Simulation summary

When MnFeInGa [Pmmm] is calculated with HSE06 hybrid DFT (remark: doubtful), the unit cell volume (Z = 1) is 66.67 Å³.
When BaPb2 [P-3m1] is calculated with DFT (PBEsol), the cell volume V (3 atoms) is 109.1 Å³.
When Ba4CaSn11O16 [Pm] is calculated with r2SCANh, the cell volume V (32 atoms) is 624.3 Å³.
When ScPt5Sb [P4/mmm] is calculated with MACE-MPA-0 (machine-learned potential), the unit-cell volume (7 atoms) is 123.8 Å³ and the volume per atom is 17.69 Å³.
When TiNb2AlC2 [P63/mmc] is calculated with DFT (PBEsol), the unit-cell volume (12 atoms) is 153.9 Å³ and the volume per atom is 12.83 Å³.
When Kr [Fm-3m] is calculated with r2SCAN+D3(BJ), the unit cell volume is 185.3 Å³, the number of atoms in the cell is 4 and the volume per atom is 46.32 Å³.
When MgZrIr2 [Fm-3m] is calculated with r2SCAN meta-GGA, the volume of the conventional unit cell is 260.2 Å³ and the number of formula units Z is 4.
When Rb3BiF6 [R3] is calculated with r2SCAN meta-GGA, the unit cell volume (hexagonal axes, Z = 3) is 659.4 Å³.